Simulation summary

Li<sub>2</sub>HgGa in F-43m by DFT-r2SCAN → magnetic moment 0.00 μB/atom
antifluorite Na<sub>2</sub>Te, uniaxial ε_[110] = +1.6%, ε<sub>⊥</sub> = 0 by DFT-PBEsol → theoretical band gap 1.96 eV
K<sub>2</sub>UTcO<sub>6</sub> in P4/mbm by DFT-r2SCAN → formation energy -2.46 eV/atom
Br4InLi2Rb in Amm2 by r2SCAN+rVV10 → formation energy -1.52 eV/atom
Sc<sub>2</sub>MgGe<sub>2</sub> in P4/mbm by DFT-PBEsol → volume 18.9 Å³/atom
Zr<sub>2</sub>TiNbAl<sub>2</sub> in P-6m2 by DFT-r2SCAN → density 5.61 g/cm³, energy above competing phases 64 meV/atom, cohesive energy 5.28 eV/atom, states at Fermi level 0.73 per eV per atom
GdRhBi in P-62m by DFT-r2SCAN → density 11.49 g/cm³, energy above competing phases -23 meV/atom, cohesive energy 4.71 eV/atom, states at Fermi level 0.49 per eV per atom
KTl2PdCl5 in P4/mmm, double counting: following, kelvin: 600 by PBEsol+DMFT at 600 K → magnetic ions' share of the states at the poorer edge of the gap by DMFT, taken as 0 if there is no gap or a wide band sets it 0.0 %
Ba<sub>2</sub>Mn<sub>2</sub>Bi<sub>2</sub>O in P6<sub>3</sub>/mmc by DFT-r2SCAN → formation energy -1.26 eV/atom
TaMoTe<sub>4</sub> in Pmn2<sub>1</sub> by r2SCAN+rVV10 → volume 26.0 Å³/atom
TiHfCN in P3m1 by MACE-MPA-0 (machine-learned potential) → lowest optical phonon at the zone centre (negative if imaginary) 176.1 cm⁻¹
hcp Mg in P6<sub>3</sub>/mmc, pressurized to 0.5 GPa by WC (remark: doubtful) → density of states within about 0.2 eV of the Fermi level 0.371 states/eV per atom
2H-BaMnO<sub>3</sub> in P6<sub>3</sub>/mmc by r2SCAN+U → magnetic moment 0.00 μB/atom
zinc-blende Sn<sub>0.5</sub>Ge<sub>0.5</sub> by DFT-PBEsol → shear modulus (Hill average) 30.38 GPa, Young's modulus (Hill average) 76.39 GPa, elastic constant C11 81.72 GPa, elastic constant C12 37.81 GPa, elastic constant C44 37.76 GPa
MnFe<sub>2</sub>O<sub>4</sub> in Ima2 by r2SCAN+U → energy above competing phases 27 meV/atom
Y<sub>2</sub>CuFeO<sub>6</sub> in P2<sub>1</sub>/c by r2SCAN+U → largest atomic moment 3.80 μB, magnetisation 0.32 T, lead of parallel spins over the best other order 43 meV per magnetic atom